Task: estimate the r2SCAN result for Al2B3N5 (Imm2).
Answer: cell volume V (Z = 2) 151.5 Å³

Q: What does PBEsol give for Ta11RuSi24 (C2)?
A: The unit-cell volume is 1019 Å³ and the number of formula units Z is 2.

Q: What does r2SCAN give for Zr3Cd (Pm-3m)?
A: The volume of the conventional unit cell is 88.20 Å³, the number of atoms in the cell is 4 and the volume per atom is 22.05 Å³.

Task: estimate the r2SCAN result for MgCuAs (P-3).
Answer: cell volume 363.2 Å³ and number of formula units Z 6

Task: estimate the rVV10 result for C5H4O3 (P2_1/c).
Answer: volume of the unit cell (Z = 4) 461.0 Å³

Task: estimate the r2SCAN result for TaWFe2Co8 (P-4m2) (remark: doubtful).
Answer: unit-cell volume (Z = 2) 285.1 Å³

Task: estimate the PBEsol result for Pb2CuWO6 (I4/m).
Answer: conventional cell volume (Z = 2) 251.8 Å³

Q: What does r2SCAN give for Sc8PdIn3 (P6_3mc)?
A: The unit cell volume is 540.2 Å³ and the number of formula units Z is 2.

Task: estimate the r2SCAN result for HfTiRu (Amm2).
Answer: conventional cell volume 202.2 Å³ and number of formula units Z 4

Q: What does PET-MAD-S 1.6 (machine-learned potential) give for Fr3Ag3Sb2 (R-3m)?
A: The volume of the conventional unit cell (hexagonal axes) is 942.1 Å³ and the number of atoms in the cell is 24.

Task: estimate the r2SCAN result for Cd5SSeTe3 (Cm).
Answer: unit cell volume 634.1 Å³ and number of atoms in the cell 20

Task: estimate the r2SCAN result for Cu2AlGaSe4 (I-4).
Answer: volume of the conventional unit cell (16 atoms) 347.5 Å³

Task: estimate the r2SCAN result for GeO2 (Pccn).
Answer: volume of the unit cell 385.5 Å³ and number of formula units Z 8

Task: estimate the HSE06 result for CuPt-ordered InGaAs2.
Answer: unit cell volume (hexagonal axes) 308.4 Å³ and number of formula units Z 3

Task: estimate the r2SCAN result for chalcopyrite GaAlP2.
Answer: unit cell volume 326.2 Å³ and number of atoms in the cell 16

Q: What does PBE0 give for BeHfF6 (Fm-3m)?
A: The unit cell volume is 421.4 Å³ and the number of formula units Z is 4.

Task: estimate the r2SCAN result for RbKBa5MgFe4W2O19 (P6_3mc).
Answer: unit-cell volume (66 atoms) 1001 Å³ and volume per atom 15.17 Å³

Q: What does HSE06 give for CrCu3 (Fm-3m) (remark: not the ground state)?
A: The conventional cell volume is 211.8 Å³, the number of atoms in the cell is 16 and the volume per atom is 13.23 Å³.

Task: estimate the LDA result for PdZn2 (P-3m1).
Answer: conventional cell volume 41.36 Å³, number of formula units Z 1 and volume per atom 13.79 Å³

Task: estimate the r2SCAN result for Ti2NbC (P6_3/mmc).
Answer: cell volume V (8 atoms) 115.3 Å³

Q: What does r2SCAN give for RbZn(SO4)Cl (P2_1/c)?
A: The cell volume (32 atoms) is 585.0 Å³.

Task: estimate the LDA result for 2H-CuGaO2.
Answer: volume of the unit cell 84.87 Å³, number of atoms in the cell 8 and volume per atom 10.61 Å³

Q: What does PBE give for epsilon-Ti2N?
A: The conventional cell volume is 74.60 Å³ and the number of formula units Z is 2.

Task: estimate the r2SCAN+rVV10 result for MgZn3As4 (P2_1).
Answer: unit-cell volume 316.8 Å³, number of atoms in the cell 16 and volume per atom 19.80 Å³